First-principles data

compound  space group  theory  result
Cr1 Ti1 V14  Cmmm, #65  DFT-r2SCAN  energy above the convex hull 29 meV/atom; cohesive energy 4.57 eV per atom; DOS(EF) 1.38 per eV per atom; band value of the electronic specific heat coefficient 52.0 mJ/(mol K²); density 6.24 g/cm^3
Fe2 Sb1 Te3  Pm, #6  DFT-r2SCAN  energy above the convex hull 96 meV/atom; cohesive energy 3.14 eV per atom; DOS(EF) 0.10 per eV per atom; band value of the electronic specific heat coefficient 1.44 mJ/(mol K²); density 7.98 g/cm^3; ΔEf with SOC -0.022 eV per atom